First-principles data

PET-MAD-S 1.6 (machine-learned potential) run on BN4Zr5 (I4/m), point defect Ta_{Zr} (next to 1 B and 5 N), sublattice concentration 1/15 finished: substitutional energy = 1.5 eV
OFR2 run on B2Rh2Sr (Fddd), point defect O_{B}, sublattice concentration 1/12 (remark: doubtful: it includes the strain energy of another functional's geometry) finished: substitutional energy = -0.3 eV